Calculated properties

crystal & space group & system & theory & result \\
\hline
Bi2S3Sb2SeTe2 & - & 2D sheet & GGA-PBEsol & mean electron mass 0.16 m_e \\
Ba2CuO6W & I4/m & - & GGA-PBE & largest atomic moment 0.59 μB; magnetisation 0.08 T; size of the spin polarisation at Fermi level 27 %; lead of parallel spins over the best other order 0.0 meV per magnetic atom \\